We ran r2SCAN+U on plutonium titanium fluoride (PuTiF6) (space group P-1) and found that its energy above hull (E_hull) is 92 meV/atom, its crystallographic density Dx is 5.24 g/cm³ and its formation energy per atom including spin-orbit coupling is -3.834 eV per atom.
We ran r2SCAN+rVV10 on Cs2PbGeCl6 (space group Fm-3m) and found that its energy above hull (E_hull) is 23 meV/atom, its cohesive energy is 3.35 eV per atom, its crystallographic density Dx is 3.94 g/cm³ and its formation energy per atom including spin-orbit coupling is -1.665 eV per atom.
We ran r2SCAN+rVV10 on Sr12As6N (space group R-3) and found that its energy above hull (E_hull) is 89 meV/atom, its cohesive energy is 3.57 eV per atom and its crystallographic density Dx is 3.94 g/cm³.
When manganese(II) borohydride (Mn(BH4)2) (space group I41/acd) is calculated with r2SCAN, the energy above hull (E_hull) is 2 meV/atom, the cohesive energy is 3.24 eV per atom and the crystallographic density Dx is 1.59 g/cm³.
We ran r2SCAN+rVV10 on C5H5N6NaO (space group P21/c) and found that its energy above hull (E_hull) is 229 meV/atom, its cohesive energy is 4.80 eV per atom and its crystallographic density Dx is 1.74 g/cm³.
We ran r2SCAN+rVV10 on C9H11Cl2NO2 (space group C2/m) and found that its energy above hull (E_hull) is 238 meV/atom, its cohesive energy is 4.61 eV per atom and its crystallographic density Dx is 1.69 g/cm³.
When ZnVSiO5 (space group P-1) is calculated with r2SCAN+U, the energy above hull (E_hull) is 46 meV/atom and the crystallographic density Dx is 4.29 g/cm³.
When lithium thallium titanium sulfide (Li3TlTiS4) (space group P-43m) is calculated with r2SCAN+rVV10, the energy above hull (E_hull) is 75 meV/atom, the cohesive energy is 4.01 eV per atom, the crystallographic density Dx is 2.97 g/cm³ and the formation energy per atom including spin-orbit coupling is -1.276 eV per atom.
We ran r2SCAN+U on copper tin fluoride (Cu2SnF8) (space group C2/m) and found that its energy above hull (E_hull) is 47 meV/atom, its crystallographic density Dx is 4.84 g/cm³ and its formation energy per atom including spin-orbit coupling is -2.216 eV per atom.
We ran r2SCAN+rVV10 on mercury scandium chloride (HgScCl3) (space group R-3) and found that its energy above hull (E_hull) is 91 meV/atom, its cohesive energy is 3.70 eV per atom, its crystallographic density Dx is 3.83 g/cm³ and its formation energy per atom including spin-orbit coupling is -1.900 eV per atom.
We ran r2SCAN on strontium calcium hafnium oxide (SrCaHf2O6) (space group Imm2) and found that its energy above hull (E_hull) is 20 meV/atom, its cohesive energy is 7.00 eV per atom, its crystallographic density Dx is 7.27 g/cm³ and its formation energy per atom including spin-orbit coupling is -3.630 eV per atom.
We ran r2SCAN+U on cobalt hydroxybromide (Co2(OH)3Br) (space group C2/m) and found that its energy above hull (E_hull) is 0.0 meV/atom and its crystallographic density Dx is 4.00 g/cm³.
When strontium thiocyanate (Sr(SCN)2) (space group C2/c) is calculated with r2SCAN, the energy above hull (E_hull) is 144 meV/atom, the cohesive energy is 5.21 eV per atom and the crystallographic density Dx is 2.52 g/cm³.
We ran r2SCAN+rVV10 on thallium calcium erbium bromide (TlCaErBr6) (space group P-31c) (remark: 4f levels left out) and found that its energy above hull (E_hull) is 19 meV/atom, its crystallographic density Dx is 4.66 g/cm³ and its formation energy per atom including spin-orbit coupling is -1.897 eV per atom.
We ran r2SCAN on CsSiB3O7 (space group Pna21) and found that its energy above hull (E_hull) is 0.0 meV/atom, its cohesive energy is 6.36 eV per atom and its crystallographic density Dx is 3.13 g/cm³.
When C8H16CdCl4N6 (space group P-1) is calculated with r2SCAN+rVV10, the energy above hull (E_hull) is 243 meV/atom, the cohesive energy is 4.10 eV per atom and the crystallographic density Dx is 2.13 g/cm³.